With DD-RSH-CAM, we obtain for the H interstitial ($\mathrm{H_{i}}$) in Cd$_3$BeSe$_4$ (P-43m) a transition level ε(1+/1−) measured from the VBM of 1.97 eV and a transition level ε(1+/1−) measured down from the CBM of 0.63 eV. Calculations on Ge on Y's site next to a vacancy of O in cubic Y2O3 (Ia-3) with PBE0 yield a transition level ε(3+/1+) measured from the VBM of 3.10 eV, a transition level ε(1+/1−) measured from the VBM of 4.70 eV, a transition level ε(1−/2−) measured from the VBM of 4.99 eV and a transition level ε(2−/3−) measured from the VBM of 5.44 eV.